DFT results

| Crystal | Symmetry | Method | Result |
|---|---|---|---|
| L12 YPt₃ | - | DFT-r2SCAN | electrons per atom (filled shells, Y 4d) 2.2; band centre from the Fermi level (filled shells, Y 4d) -3.35 eV; electrons per atom (filled shells, Pt 5d) 9.0; band centre from the Fermi level (filled shells, Pt 5d) -3.01 eV |
| Sc8Ge3AsTe4 | R-3m | DFT-r2SCAN | electrons per atom (filled shells, As 4s) 1.6; band centre from the Fermi level (filled shells, As 4s) -11.29 eV; electrons per atom (filled shells, As 4p) 4.1; band centre from the Fermi level (filled shells, As 4p) -3.15 eV; electrons per atom (filled shells, Te 5s) 1.7; band centre from the Fermi level (filled shells, Te 5s) -12.17 eV |
| orthorhombic Ni₆Zn₅In | Immm | DFT-r2SCAN | electrons per atom (filled shells, Ni 3d) 9.0; band centre from the Fermi level (filled shells, Ni 3d) -1.80 eV; electrons per atom (filled shells, Zn 3d) 10; band centre from the Fermi level (filled shells, Zn 3d) -7.48 eV; electrons per atom (filled shells, In 5s) 1.4; band centre from the Fermi level (filled shells, In 5s) -6.96 eV |
| tetragonal RbAcF₄ | P4/mmm | DFT-r2SCAN | electrons per atom (filled shells, Rb 4p) 6.0; band centre from the valence band top (filled shells, Rb 4p) -6.44 eV; electrons per atom (filled shells, Ac 6d) 0.8; band centre from the valence band top (filled shells, Ac 6d) -1.52 eV; electrons per atom (filled shells, Ac 5f) 0.4; band centre from the valence band top (filled shells, Ac 5f) -0.91 eV |
| Na4PaNp3N8 | R-3m | DFT-r2SCAN | electrons per atom (filled shells, Np 5f) 3.7; band centre from the Fermi level (filled shells, Np 5f) -1.75 eV; electrons per atom (filled shells, N 2p) 3.8; band centre from the Fermi level (filled shells, N 2p) -3.10 eV |
| orthorhombic Y₆Ni₂Bi | Immm | DFT-r2SCAN | electrons per atom (filled shells, Bi 6p) 3.8; band centre from the Fermi level (filled shells, Bi 6p) -3.17 eV |
| monoclinic KTl₂PuCl₆ | P2₁/c | r²SCAN+U | electrons per atom (filled shells, K 3p) 6.0; band centre from the valence band top (filled shells, K 3p) -12.79 eV; electrons per atom (filled shells, Tl 6s) 1.9; band centre from the valence band top (filled shells, Tl 6s) -3.90 eV; electrons per atom (filled shells, Tl 6p) 0.6; electrons per atom (filled shells, Pu 6d) 1.8 |
| tetragonal Pt₂AgZn₂ | P4/mbm | DFT-r2SCAN | electrons per atom (filled shells, Pt 5d) 9.3; band centre from the Fermi level (filled shells, Pt 5d) -3.14 eV; electrons per atom (filled shells, Ag 4d) 9.9; band centre from the Fermi level (filled shells, Ag 4d) -4.53 eV; electrons per atom (filled shells, Zn 3d) 10; band centre from the Fermi level (filled shells, Zn 3d) -7.21 eV |